Computed values

At the rigid-ion Morse (force field) level, Cr2 Mg1 O4 [I41/amd, No. 141] (remark: doubtful) shows a volume of the conventional unit cell (Z = 4) of 295.5 Å³ and a volume per atom of 10.55 Å³.
According to PET-OMat-S (machine-learned potential), B2 AlCo has a unit cell volume (2 atoms) of 23.18 Å³.
At the r²SCAN level, Al1 Co1 Zr1 [P-62m, No. 189] shows a unit cell volume of 141.8 Å³ and a number of formula units Z of 3.
At the r²SCAN level, C3 Ca3 Cl2 [Cmcm, No. 63] shows a unit cell volume (Z = 4) of 591.7 Å³.
According to r²SCAN, Ag1 La6 Pd2 [P-31m, No. 162] has a unit-cell volume of 318.2 Å³, a number of formula units Z of 1 and a volume per atom of 35.36 Å³.
According to HSE06, Nb1 Ti1 Zn2 [P4/mmm, No. 123] has a volume of the conventional unit cell (Z = 1) of 62.49 Å³.
At the r²SCAN level, Hf5Mo4 [P-3m1] shows a unit cell volume (9 atoms) of 169.5 Å³.
According to PBEsol, Ag1 In2 Li1 Te4 [Aem2, No. 39] has a unit cell volume of 1046 Å³ and a number of atoms in the cell of 32.
According to SCAN, Cu1 Ge1 Rh2 [Fm-3m, No. 225] has a cell volume V of 206.2 Å³, a number of atoms in the cell of 16 and a volume per atom of 12.89 Å³.
According to r²SCAN, TiAl [Fd-3m] has a cell volume V (16 atoms) of 261.7 Å³ and a volume per atom of 16.36 Å³.
According to r²SCAN, C2 Ge1 Si8 Sn1 [Cm, No. 8] has a unit cell volume of 421.3 Å³, a number of atoms in the cell of 24 and a volume per atom of 17.56 Å³.
According to r²SCAN, V [Im-3m] has a unit-cell volume (2 atoms) of 26.56 Å³.
At the r²SCAN level, LaPO4 [P21/c] shows a unit cell volume of 308.6 Å³ and a number of formula units Z of 4.
At the r2SCAN+rVV10 level, Ag2 Ge1 Te4 Zn1 [I-4, No. 82] shows a unit cell volume of 479.5 Å³ and a number of formula units Z of 2.
According to r²SCAN, Ag1 Au1 Si1 Te4 Zn1 [I-4, No. 82] has a unit cell volume (Z = 2) of 471.8 Å³.
According to r²SCAN, Ga1 Ni2 Zn1 [P4/mmm, No. 123] has a volume of the unit cell of 46.99 Å³ and a number of atoms in the cell of 4.
At the r2SCAN+rVV10 level, In2 O6 Te1 [P321, No. 150] shows a unit cell volume of 331.0 Å³ and a number of atoms in the cell of 27.
At the revPBE level, Ge2 Si2 V3 Zr1 [Pm, No. 6] shows a volume of the conventional unit cell of 124.3 Å³ and a number of atoms in the cell of 8.
According to rVV10, Cd1 O4 Sn3 [I4mm, No. 107] has a unit cell volume (Z = 2) of 288.1 Å³.
According to PBEsol, I4 In2 K1 Na1 [P2/m, No. 10] has a unit-cell volume (8 atoms) of 313.9 Å³.
According to r2SCAN+rVV10, Cs2 Cu1 H3 [P63/mmc, No. 194] has a cell volume V of 283.7 Å³ and a number of atoms in the cell of 12.
At the PBEsol level, ordered TaW4.5Mo0.5 [P-3m1, No. 164] shows a unit cell volume of 190.8 Å³ and a number of atoms in the cell of 12.
At the r2SCAN+rVV10 level, K2 P4 S11 [P1, No. 1] shows a unit cell volume (Z = 1) of 408.3 Å³.
According to MACE-MPA-0 (machine-learned potential), O6 Ru1 Sn1 Sr2 [P4/mmm, No. 123] (remark: not the ground state) has a volume of the conventional unit cell (Z = 1) of 132.9 Å³.
At the r²SCAN level, BiSbTe3 [R3m] shows a unit cell volume (hexagonal axes) of 498.5 Å³, a number of atoms in the cell of 15 and a volume per atom of 33.24 Å³.
According to HSE06, Ga2 N4 Sr3 [C2/c, No. 15] has a unit cell volume (Z = 4) of 561.2 Å³ and a volume per atom of 15.59 Å³.
At the PBEsol level, Ag2 Br1 Cu1 S3 Te1 [Cm, No. 8] shows a volume of the conventional unit cell (16 atoms) of 364.3 Å³.
At the r2SCAN+rVV10 level, Cd2AsSe4F [P1] shows a volume of the unit cell (80 atoms) of 2054 Å³.
According to revTPSS, MgGa2Te4 [Fmm2] has a cell volume V of 897.1 Å³ and a number of formula units Z of 4.
According to PBEsol, hcp Ag [P63/mmc, No. 194] has a conventional cell volume of 33.38 Å³, a number of atoms in the cell of 2 and a volume per atom of 16.69 Å³.
According to PET-OMat-S+D3(BJ) (machine-learned potential), chalcopyrite CdSnAs2 [I-42d, No. 122] has a unit cell volume (Z = 4) of 454.0 Å³.
At the LDA level, MgZn3O4 [P3m1] shows a unit cell volume of 92.62 Å³ and a number of atoms in the cell of 8.